DFT results

NbRuRhSn [I-4m2]; DFT (r2SCAN); elastic modulus c$_{11}$ 292 GPa; elastic modulus c$_{12}$ 202 GPa; elastic modulus c$_{13}$ 170 GPa; elastic modulus c$_{33}$ 349 GPa; elastic modulus c$_{44}$ 72.5 GPa; elastic modulus c$_{66}$ 150 GPa
Fd-3m La2Zr2O7(110) on Fd-3m Ca2Ta2O7(110); r2SCAN+rVV10; work of separation 3.10 J m-2; shortest interfacial contact distance 1.96 Å; potential step due to the interface dipole -1.04 eV
AlCu$_2$GeY [I4mm]; DFT (r2SCAN); EFG tensor eigenvalue V$_{zz}$ for Al 0.52 ×10²¹ V/m²; Al-site field-gradient asymmetry parameter 0.00; magnitude of C$_Q$(Al) 1.84 MHz; highest Al NQR frequency 0.551 MHz; EFG tensor eigenvalue V$_{zz}$ for Ge 3.83 ×10²¹ V/m²; Ge-site field-gradient asymmetry parameter 0.00
AuCu$_4$Ta [F$\bar{4}$3m]; DFT (r2SCAN); Pugh's ductility index (B/G) 2.12; longitudinal sound velocity 4.91 km/s; v$_t$ 2.64 km/s; mean acoustic wave velocity 2.95 km/s; Debye temperature T$_D$ 372 K; theoretical minimum κ$_L$ 1.0 W/mK